DFT results

compound  symmetry  system  functional  maximum site-projected spin moment [μB]  magnetocrystalline anisotropy energy (positive for an easy axis) [meV/atom]  uniaxial magnetocrystalline anisotropy constant K_u (positive for easy axis) [MJ/m³]  orbital moment m_orb of the most strongly magnetic element [μB]
La1 Mn1 O6 Sb1  P312  at p = 6 GPa  GGA-PBEsol  2.672  -0.001  -0.007  -0.022